{"formula": "Au2CrInO4", "sg": "C2/m", "xc": "HSE06", "remark": "not the ground state", "net magnetic moment [μB/atom]": 0.00}
{"formula": "monoclinic Br6 Cl1 S1 V3", "sg": "Cm", "xc": "r2SCAN+U+rVV10", "net magnetic moment [μB/atom]": 0.55}
{"formula": "ZrTaMn2", "sg": "P4/mmm", "xc": "r²SCAN", "net magnetic moment [μB/atom]": 0.14}
{"formula": "trigonal Mg1 O6 Os2", "sg": "P321", "xc": "HSE06", "net magnetic moment [μB/atom]": 0.00}
{"formula": "rhombohedral In3 Mn1 Na4 Se8", "sg": "R-3m", "xc": "r²SCAN", "net magnetic moment [μB/atom]": 0.25}
{"formula": "monoclinic Al2 Ce1 O6 Pu1", "sg": "C2", "xc": "r2SCAN+U", "net magnetic moment [μB/atom]": 0.60}
{"formula": "Nb2MoCo", "sg": "P4/mmm", "xc": "LDA", "net magnetic moment [μB/atom]": 0.00}
{"formula": "monoclinic Br8 Na1 Sn2 V1", "sg": "P2/m", "xc": "r2SCAN+U+rVV10", "net magnetic moment [μB/atom]": 0.00}